Calculated properties

crystal  symmetry  case  measured  method  remark  result
MgCuAuIn  F-43m  -  -  r2SCAN  -  colour CIELAB (L*) 88; colour CIELAB (a*) -1; colour CIELAB (b*) -5; colour CIELAB (C*) 5
Fe3Se  Cmcm  -  -  PBEsol+SOC  -  net moment 2.0 μB per atom
Co2Ir2Sb4TeSe3  P1  -  -  HSE06  -  volume 19 Å³ per atom
InAlSb2  P-4m2  In vacancy  -  r²SCAN+rVV10 with HSE06 band edges  -  emission width at 300 K (hole capture at charge -3) 0.17 eV
zinc-blende indium monoantimonide  -  uniaxially strained by -1% along [110]  unstrained InSb (sphalerite, F-43m): band gap = 0.17 eV (300 K, direct)  HISS  -  calculated smallest direct gap 0.730 eV; energy relative to the unstrained cell 0.797 meV/atom; uniaxial stress, positive in tension -0.742 GPa
Hf3SnO8  P2  -  -  G₀W₀@r²SCAN (with r²SCAN's spin-orbit coupling added)  -  calculated least direct gap by G0W0 with spin-orbit coupling 6.18 eV; calculated excess of the least direct gap over the band gap by G0W0 with spin-orbit coupling 0.13 eV
Ta2O3Cl3  Amm2  -  -  HSE06  -  calculated band gap 1.9 eV
BaSrCuAs2  Cmc21  -  -  PET-OMat-S (machine-learned potential)  doubtful: it relaxed to a cell whose proportions differ from the given one's by over 8%  volume 30 Å³ per atom
Li4AlCr3O8  P-1  -  -  r²SCAN+U  -  electron mass (at 10° from c) 4.2 m_e; electron mass (at 10° from the normal to the bc plane) 5.7 m_e; electron mass (at 7° from the normal to the ac plane) 29 m_e
Sr-terminated strontium hafnate (010) (orthorhombic perovskite structure)–thallium(0001) interface  -  -  -  r²SCAN+rVV10  -  spacing 3.00 Å
Chevrel-type CdMo6S8  -  (10-11) surface, outermost layer a half layer of Cd, subsurface S  -  r2SCAN  -  work function 5.1 eV
Sc2In3  P4/m  -  -  r2SCAN  -  resistivity times mean free path along worst axis 22.4 ×10⁻¹⁶ Ω m²; spin polarisation of current -17 %
SrCuAsSe3  P21/m  -  -  r2SCAN  -  quadrupole coupling size (Cu) 11.3 MHz; highest NQR line (Cu) 5.68 MHz; field gradient Vzz (As) -5.54 ×10²¹ V/m²; field gradient's asymmetry (As) 0.18; quadrupole coupling size (As) 41.7 MHz; highest NQR line (As) 20.9 MHz
Cm6ReO12  R-3  -  -  r2SCAN  -  electron mass (in the ab plane) 25 m_e; electron mass (along c) 34 m_e
Ta5WSe2  P4mm  spin polarisation off  -  r²SCAN+rVV10  -  volume 18 Å³ per atom
K4CaCl6  R-3c  -  -  r²SCAN+rVV10  -  energy above hull 7 meV/atom; cohesive energy 3.69 eV/atom; density 2.15 g/cm³
VMnPd2  P4/mmm  -  -  r2SCAN  -  unscreened plasma energy of free electrons 4.16 eV; least unscreened plasma energy over polarisations 4.05 eV; lowest plasmon 10.14 eV; sunlight absorbed by an opaque piece 42 %; daylight through a 10 nm film 13 %; width of hyperbolic range 0.00 eV
La6AsSe2S3  C2/m  -  -  r²SCAN+rVV10  -  colour CIELAB (L*) 45; colour CIELAB (a*) 10; colour CIELAB (b*) -14; colour CIELAB (C*) 17
SrCd5Cl12  C2/m  -  -  HSE06  -  calculated band gap with spin-orbit coupling 5.00 eV
YScTe3  P21/m  (010) surface, 8.4 Å film  -  HSE06  -  calculated smallest direct gap 1.722 eV
B1 magnesium oxide (100)/monoclinic neodymium phosphate (011) stack  -  -  -  r²SCAN+rVV10  -  work of separation 0.53 J/m²; shortest distance across 2.00 Å; interface dipole -0.77 eV
W3Al4Ge2  C2  -  -  r2SCAN  metallic, and in good metals electrons carry most of the heat  bulk over shear modulus 1.69; longitudinal sound speed 5.75 km/s; transverse sound speed 3.31 km/s; mean sound speed 3.67 km/s; Debye temperature 444 K; minimum lattice thermal conductivity 1.1 W/(m K)
Pd7InSb2As2  C2/m  (001) surface, 15.1 Å thin film  -  r2SCAN  -  mean distance to the nearest neighbour 2.549 Å; distance between the film's outermost nuclei 13.03 Å; shortest distance between two atoms 2.409 Å
Ni6GeAs  P4/mmm  -  -  r2SCAN  metallic, and in good metals electrons carry most of the heat  electronic thermal conductivity by Wiedemann Franz at 300 K 23 W/(m K); bulk over shear modulus 2.43; longitudinal sound speed 5.89 km/s; transverse sound speed 3.04 km/s; mean sound speed 3.40 km/s; Debye temperature 454 K; minimum lattice thermal conductivity 1.3 W/(m K)